Computed values

crystal	space group	case	theory	remark	result
CaPdIn2	Cmcm	dilute Mn impurity	r²SCAN	it replaces In; with a chemical potential of -0.55 eV for the replaced atom	solution enthalpy referenced to the pure solute element 0.26 eV
eta2-CuAl	-	dilute Ta impurity	r²SCAN	it replaces Al; with a chemical potential of -0.26 eV for the replaced atom	solution enthalpy referenced to the pure solute element 1.47 eV
cubic antiperovskite Ba3SnO	-	dilute Ti impurity	r2SCAN+rVV10	it replaces Ba; with a chemical potential of -0.97 eV for the replaced atom	solution enthalpy referenced to the pure solute element 0.95 eV
Hf3Ge2	P4/mbm	dilute Ga impurity	r²SCAN	it replaces Ge; with a chemical potential of -1.13 eV for the replaced atom	solution enthalpy referenced to the pure solute element -0.60 eV
orthorhombic PtSi	-	dilute Pd impurity	r²SCAN	it replaces Pt; with a chemical potential of -1.38 eV for the replaced atom	solution enthalpy referenced to the pure solute element -1.10 eV
Au	-	dilute Ge impurity	r²SCAN	it replaces Au	solution enthalpy referenced to the pure solute element 0.65 eV; E_sol at the solubility limit 0.65 eV; volume change of the host lattice 0.8 Å³ per solute atom; maximum binding energy between the solute and a neighbouring vacancy 0.13 eV
LaNiBN	P4/nmm	dilute Si impurity	r²SCAN	it replaces B; with a chemical potential of -0.64 eV for the replaced atom	solution enthalpy referenced to the pure solute element -0.75 eV
FeNi3	I4/mmm	dilute S impurity	r²SCAN	it replaces Ni; with a chemical potential of -0.05 eV for the replaced atom	solution enthalpy referenced to the pure solute element 0.57 eV
Ir3Se8	R-3	dilute Cu impurity	r²SCAN	it replaces Ir; with a chemical potential of -1.3 eV for the replaced atom	solution enthalpy referenced to the pure solute element -0.75 eV
Sr3Ir4Ga4	I-43m	dilute Bi impurity	r²SCAN	it replaces Ga; with a chemical potential of -1.1 eV for the replaced atom	solution enthalpy referenced to the pure solute element -0.11 eV
γ′-Cu3Al	-	dilute Zr impurity	r²SCAN	it replaces Al; with a chemical potential of -0.69 eV for the replaced atom	solution enthalpy referenced to the pure solute element 0.24 eV
TiSb2	I4/mcm	dilute Si impurity	r²SCAN	it replaces Sb; with a chemical potential of -0.12 eV for the replaced atom	solution enthalpy referenced to the pure solute element 0.65 eV